Formula & Symmetry & Method & Film's extinction coefficient k at 365 nm & Film's refractive index n at 365 nm \\
\hline
fcc iridium & - & r2SCAN, with independent particles & 4.08 & 1.86 \\
AgScSn & Ima2, orthorhombic & r2SCAN, with independent particles & 2.60 & 2.46 \\
Sr2TmRuO6 & P21/c & r2SCAN with the gap of HSE06, with independent particles & 0.60 & 2.32 \\
OsP2RhSr & I-4m2, tetragonal & r2SCAN, with independent particles & 1.93 & 2.36 \\
Pd6GaAl & P4/mmm & r2SCAN, with independent particles & 2.93 & 1.64 \\
MgRu3Sc4 & Im-3m, cubic & r2SCAN, with independent particles & 2.94 & 2.92 \\
Al2BLaRu2 & P4/mmm, tetragonal & r2SCAN, with independent particles & 2.09 & 2.70 \\
ThCr2Si2-type As2Rh2Sr & - & r2SCAN, with independent particles & 1.86 & 2.34 \\